Simulation summary

- Co4Cr8P11As in No. 6: PBE (remark: another spin order may be lower) total magnetic moment per formula unit 6.14 μB